r2SCAN with HSE06 band edges predicts that Y on Sr's site in Sr2O(CN2) (space group R-3m) (in the growth that favours it most) (remark: further charges may be stable) has a formation energy at the VBM for charge state +1 of -2.52 eV and a formation energy at the VBM for charge state -1 of 6.70 eV.

r2SCAN with HSE06 band edges predicts that a Mg atom occupying an Y lattice site (MgY) in double perovskite Sr2YSbO6 (in the growth that favours it most) has a formation energy at the VBM for charge state 0 of 1.17 eV and a formation energy at the VBM for charge state -1 of 2.30 eV.

r2SCAN with HSE06 band edges predicts that a S atom occupying an O lattice site (SO) in TiO2-II (space group Pbcn) (in the growth that favours it most) (remark: further charges may be stable) has a formation energy at the VBM for charge state +4 of -7.05 eV, a formation energy at the VBM for charge state +3 of -3.88 eV, a formation energy at the VBM for charge state +2 of -2.45 eV and a formation energy at the VBM for charge state 0 of 2.29 eV.

r2SCAN with HSE06 band edges gives a B vacancy (VB) in rhombohedral ScIn(BO3)2 (space group R-3) (in the growth that favours it most) a formation energy at the VBM for charge state +3 of 1.47 eV, a formation energy at the VBM for charge state +2 of 1.31 eV, a formation energy at the VBM for charge state +1 of 2.52 eV, a formation energy at the VBM for charge state 0 of 5.15 eV, a formation energy at the VBM for charge state -1 of 7.54 eV and a formation energy at the VBM for charge state -2 of 10.29 eV.

r2SCAN with HSE06 band edges gives an Y interstitial (Y_i) in cubic Y2(CO3)3 (space group I2_13) (in the growth that favours it most) (remark: further charges may be stable) a formation energy at the VBM for charge state +3 of -7.32 eV, a formation energy at the VBM for charge state +2 of -2.73 eV, a formation energy at the VBM for charge state +1 of 1.46 eV, a formation energy at the VBM for charge state 0 of 7.10 eV, a formation energy at the VBM for charge state -1 of 12.84 eV and a formation energy at the VBM for charge state -2 of 19.54 eV.

r2SCAN+rVV10 with HSE06 band edges predicts that a Sn atom occupying a Bi lattice site (SnBi) in monoclinic LaBi3Te6 (space group P2_1/m) (site 2e at 0.6 0.25 0.15, in the growth that favours it most) has a formation energy at the VBM for charge state 0 of 0.69 eV and a formation energy at the VBM for charge state -1 of 0.69 eV.

r2SCAN with HSE06 band edges predicts that an O interstitial (O_i) in orthorhombic MgTa2O6 (space group Pbcn) (in the growth that favours it most) has a formation energy at the VBM for charge state +4 of 0.44 eV, a formation energy at the VBM for charge state +3 of -0.10 eV, a formation energy at the VBM for charge state +1 of 1.36 eV, a formation energy at the VBM for charge state 0 of 2.91 eV, a formation energy at the VBM for charge state -1 of 6.79 eV and a formation energy at the VBM for charge state -2 of 8.98 eV.

r2SCAN with HSE06 band edges predicts that an As vacancy (VAs) in tetragonal ZnAs2 (space group P4_32_12) (site 8b at 0.0 0.98 0.87, in the growth that favours it most) has a formation energy at the VBM for charge state +1 of 1.62 eV, a formation energy at the VBM for charge state 0 of 2.10 eV and a formation energy at the VBM for charge state -1 of 3.06 eV.

r2SCAN with HSE06 band edges predicts that Ga on the Zn site (GaZn) in orthorhombic ZnGa2O4 (space group Imma) (in the growth that favours it most) has a formation energy at the VBM for charge state +1 of -3.09 eV and a formation energy at the VBM for charge state 0 of 0.25 eV.

r2SCAN with HSE06 band edges predicts that a Li atom occupying a Ca lattice site (LiCa) in dolomite CaMg(CO3)2 (in the growth that favours it most) (remark: further charges may be stable) has a formation energy at the VBM for charge state 0 of 1.21 eV and a formation energy at the VBM for charge state -1 of 3.25 eV.

r2SCAN with HSE06 band edges predicts that Al on the Ga site (AlGa) in monoclinic GaAl2N3 (space group Cm) (site 2a at 0 0 0, in the growth that favours it most) (remark: Its formation energy is below zero at every Fermi level, so either the crystal takes up this defect in bulk, or a competing phase that would limit it isn't listed) has a formation energy at the VBM for charge state 0 of -0.11 eV.

r2SCAN with HSE06 band edges gives Te on the F site (TeF) in tetragonal Sr2TeF2 (space group I4/mmm) (in the growth that favours it most) a formation energy at the VBM for charge state +1 of 3.80 eV, a formation energy at the VBM for charge state 0 of 3.94 eV and a formation energy at the VBM for charge state -1 of 5.01 eV.

r2SCAN+rVV10 with HSE06 band edges predicts that a Mg atom occupying an Al lattice site (MgAl) in monoclinic Cs3Al2Sb3 (space group P2_1/m) (in the growth that favours it most) (remark: further charges may be stable) has a formation energy at the VBM for charge state +1 of 0.72 eV, a formation energy at the VBM for charge state 0 of 0.61 eV and a formation energy at the VBM for charge state -1 of 0.86 eV.

r2SCAN with HSE06 band edges predicts that Pr on Mg's site in MgSnN2 (space group I-42d) (in equilibrium with the phases into which the crystal would decompose) has a formation energy at the VBM for charge state +1 of -0.52 eV and a formation energy at the VBM for charge state 0 of 1.63 eV.

r2SCAN with HSE06 band edges predicts that interstitial Hf in BaHf2O5 (space group C2/m) (in the growth that favours it most) (remark: further charges may be stable) has a formation energy at the VBM for charge state +4 of -13.77 eV, a formation energy at the VBM for charge state +3 of -9.71 eV and a formation energy at the VBM for charge state +2 of -5.55 eV.

r2SCAN with HSE06 band edges predicts that a N vacancy (VN) in tetragonal ZnBeSi2N4 (space group I-4) (in the growth that favours it most) (remark: further charges may be stable) has a formation energy at the VBM for charge state +3 of -1.24 eV, a formation energy at the VBM for charge state +2 of -0.56 eV, a formation energy at the VBM for charge state +1 of 0.10 eV, a formation energy at the VBM for charge state 0 of 3.85 eV, a formation energy at the VBM for charge state -1 of 8.35 eV and a formation energy at the VBM for charge state -2 of 13.75 eV.

r2SCAN with HSE06 band edges gives a S vacancy (VS) in tetragonal Bi2O2S (space group I4/mmm) (in the growth that favours it most) (remark: further charges may be stable; By its imaginary polar vibration the perfect crystal would distort at 0 K, and these numbers are for the undistorted form) a formation energy at the VBM for charge state +2 of -2.05 eV, a formation energy at the VBM for charge state +1 of -0.50 eV and a formation energy at the VBM for charge state 0 of 1.06 eV.

r2SCAN with HSE06 band edges predicts that a Ge interstitial (Ge_i) in tetragonal Hf3GeO8 (space group I-42m) (in the growth that favours it most) (remark: further charges may be stable) has a formation energy at the VBM for charge state -2 of 15.88 eV.

r2SCAN with HSE06 band edges gives a Sm-for-Au substitution in Au2(Se2O5)(SeO3)2 (space group C2/c, no. 15) (4c position, (x, y, z) = (0.25, 0.25, 0), μ_i fixed by equilibrium with the crystal's decomposition products) a formation energy at the VBM for charge state +1 of 0.40 eV and a formation energy at the VBM for charge state 0 of 1.02 eV.

r2SCAN with HSE06 band edges predicts that Sb on Ge's site in rutile GeO2 (space group P42/mnm) (in the growth that favours it most) (remark: further charges may be stable) has a formation energy at the VBM for charge state +1 of -1.96 eV and a formation energy at the VBM for charge state 0 of 1.76 eV.

r2SCAN with HSE06 band edges gives interstitial H in Mg3V2O8 (space group R-3m) (in the growth that favours it most) a formation energy at the VBM for charge state +1 of -2.43 eV and a formation energy at the VBM for charge state 0 of 0.71 eV.

r2SCAN+rVV10 with HSE06 band edges predicts that a F atom occupying a Se lattice site (FSe) in triclinic InSe3 (space group P1) (site 1a at 0.56 0.9 0.86, in the growth that favours it most) has a formation energy at the VBM for charge state +1 of 0.46 eV, a formation energy at the VBM for charge state 0 of 1.48 eV and a formation energy at the VBM for charge state -1 of 1.61 eV.

r2SCAN+rVV10 with HSE06 band edges gives N on O's site in Au2O(SeO3)2 (space group Pba2) (site 4c at 0.12 0.62 0.36, in equilibrium with the phases into which the crystal would decompose) a formation energy at the VBM for charge state +1 of 4.05 eV, a formation energy at the VBM for charge state 0 of 4.43 eV and a formation energy at the VBM for charge state -1 of 6.42 eV.

r2SCAN with HSE06 band edges gives a Mg atom occupying an Al lattice site (MgAl) in Rh2O3(II)-type Al2O3 (in the growth that favours it most) (remark: further charges may be stable) a formation energy at the VBM for charge state +1 of 3.73 eV, a formation energy at the VBM for charge state 0 of 3.60 eV and a formation energy at the VBM for charge state -1 of 5.30 eV.

r2SCAN+rVV10 with HSE06 band edges gives interstitial H (H_i) in tetragonal Ga2SbSe4 (space group P4/nnc) (in the growth that favours it most) a formation energy at the VBM for charge state +1 of 0.43 eV, a formation energy at the VBM for charge state 0 of 1.51 eV and a formation energy at the VBM for charge state -1 of 3.22 eV.

r2SCAN with HSE06 band edges predicts that N on S's site in AgHg2BS4 (space group Pmn21) (site 2a at 0 0.08 0.61, in the growth that favours it most) has a formation energy at the VBM for charge state -1 of 4.52 eV.

r2SCAN with HSE06 band edges predicts that a Ba vacancy (VBa) in tetragonal Ba2HfTiO6 (space group P4mm) (in the growth that favours it most) has a formation energy at the VBM for charge state +2 of 2.69 eV, a formation energy at the VBM for charge state +1 of 3.08 eV and a formation energy at the VBM for charge state -2 of 4.95 eV.

r2SCAN with HSE06 band edges predicts that a N atom occupying an O lattice site (NO) in cubic Sr6SnO8 (space group Fm-3m) (site 24e at 0.21 0 0, in the growth that favours it most) (remark: further charges may be stable) has a formation energy at the VBM for charge state +2 of 0.45 eV, a formation energy at the VBM for charge state +1 of 1.60 eV, a formation energy at the VBM for charge state 0 of 2.98 eV and a formation energy at the VBM for charge state -1 of 5.61 eV.